Simulation summary

compound & symmetry & system & functional & remark & result \\
\hline
ZrPd2 & I4/mmm & neutral Zr-on-Pd antisite, 27-atom cell & r2SCAN meta-GGA & - & N(E) within ~0.4 eV of E$_F$ 0.512 states/eV per atom \\
hexagonal CaMg$_{14}$Zr & P$\bar{6}$m2, hexagonal & neutral vacancy on the magnesium sublattice (next to 1 Ca, 10 Mg and 1 Zr), supercell size: 32 atoms & DFT-LDA & doubtful & N(E) within ~0.4 eV of E$_F$ 0.536 states/eV per atom \\
orthorhombic ordered Mg$_{0.5}$Cd$_{0.5}$Cu$_2$O$_3$ & Pmm2, orthorhombic & - & DFT-LDA & - & N(E) within ~0.4 eV of E$_F$ 0.336 states/eV per atom \\
monoclinic Fe$_3$Ir$_5$ & P2/m, monoclinic & - & r2SCAN meta-GGA & - & N(E) within ~0.4 eV of E$_F$ 0.781 states/eV per atom; max. atomic spin moment m$_s$ 3.180 μ_B \\
orthorhombic Ta$_2$Ru$_5$As & Pbam, orthorhombic & - & r2SCAN meta-GGA & - & N(E) within ~0.4 eV of E$_F$ 0.443 states/eV per atom \\
β-Nb2C & P-31m & N substituting for C (site 2 of 2), 1 in 9 & r2SCAN+SOC & - & N(E) within ~0.4 eV of E$_F$ 0.406 states/eV per atom \\
monoclinic Y$_4$PdAuPb$_2$ & Pm, monoclinic & periodic 1/1 multilayer & r2SCAN meta-GGA & - & N(E) within ~0.4 eV of E$_F$ 0.568 states/eV per atom \\
hexagonal ordered NbIrSi$_{0.5}$Ge$_{0.5}$ & P$\bar{6}$m2, hexagonal & - & DFT-LDA & - & N(E) within ~0.4 eV of E$_F$ 0.355 states/eV per atom \\
cubic MgInGa$_4$S$_8$ & F$\bar{4}$3m, cubic & under uniaxial strain of -2% in the [111] direction & r2SCAN meta-GGA & - & N(E) within ~0.4 eV of E$_F$ 0.178 states/eV per atom; strain energy 2.437 meV/atom; uniaxial normal stress (compression negative) -1.942 GPa \\
Y3ZnN & Pm-3m & - & optB88-vdW & - & N(E) within ~0.4 eV of E$_F$ 0.807 states/eV per atom \\
monoclinic ordered PtS$_{0.25}$SeTe$_{0.75}$ & Cm, monoclinic & - & rVV10 & doubtful: it relaxed to a cell whose proportions differ from the given one's by over 8% & N(E) within ~0.4 eV of E$_F$ 0.345 states/eV per atom \\
ZrSnSe2Te2 & C2/m & - & r2SCAN+D3(BJ) & - & N(E) within ~0.4 eV of E$_F$ 0.175 states/eV per atom; max. Γ phonon freq. (computed cell) 244.2 cm⁻¹ \\